DFT results

KHAs2O6 in P2_1/c was studied in r2SCAN meta-GGA, where its unit-cell volume equals 537.6 Å³, its number of atoms in the cell equals 40 and its volume per atom equals 13.44 Å³.
Li2MgSiSe4 in I-4 was studied in PET-MAD-S 1.6 (machine-learned potential), where its unit-cell volume (16 atoms) equals 379.3 Å³.
Within r2SCAN+U, Sr4NiCoFe2O12 in Cm is found to have a unit-cell volume (Z = 2) of 451.2 Å³.
Within r2SCAN meta-GGA, Mg3Hg4Se2Te5 in R3m is found to have a unit-cell volume (hexagonal axes) of 1369 Å³, a number of formula units Z of 3 and a volume per atom of 32.59 Å³.
Within r2SCAN meta-GGA, TaFeGe (tantalum iron germanide) in Pnma is found to have a unit-cell volume of 174.4 Å³, a number of atoms in the cell of 12 and a volume per atom of 14.53 Å³.
Nb2MoCN2 in P3m1 was studied in DFT (PBE), where its unit-cell volume (Z = 1) equals 64.49 Å³.
Within vdW-DF2, Ni9ZnBi2 in P4/mmm is found to have a unit-cell volume (Z = 1) of 172.9 Å³ and a volume per atom of 14.41 Å³.
Within DFT (PBEsol), Mg3Ir in P63/mmc is found to have a unit-cell volume of 146.4 Å³ and a number of atoms in the cell of 8.
BaSrLaFeO6 in F-43m was studied in HSE06 hybrid DFT (remark: not the ground state), where its unit-cell volume (Z = 4) equals 575.6 Å³ and its volume per atom equals 14.39 Å³.
Within r2SCAN meta-GGA, Pb6Te3SeS2 in Pmmm is found to have a unit-cell volume of 375.4 Å³ and a number of formula units Z of 1.
Within r2SCAN meta-GGA, NaInS2 (sodium indium sulfide) in R-3m is found to have a unit-cell volume (hexagonal axes, 12 atoms) of 251.9 Å³.
Within r2SCAN+U, Mg15Mo4O21 in C2/m is found to have a unit-cell volume (80 atoms) of 804.0 Å³.
MgLaLuO4 in I4mm was studied in r2SCAN meta-GGA, where its unit-cell volume equals 175.7 Å³, its number of formula units Z equals 2 and its volume per atom equals 12.55 Å³.
BiNi2TiO6 in C2 was studied in r2SCAN+U+rVV10, where its unit-cell volume equals 242.4 Å³ and its number of atoms in the cell equals 20.
Within PET-OMAD-S (machine-learned potential), Ta2VSi6 (tantalum vanadium silicide) in C222 is found to have a unit-cell volume of 247.6 Å³ and a number of formula units Z of 2.
columbite TiO2 was studied in GFN1-xTB (tight binding), where its unit-cell volume equals 109.9 Å³ and its number of atoms in the cell equals 12.